Calculated properties

- GaP:Be (N_Be = 1×10¹⁵ cm⁻³, ε = +0.39%): effective-mass theory with HSE06 parameters and dopant level (remark: the next with an even envelope) ΔE to the next level 22.4 meV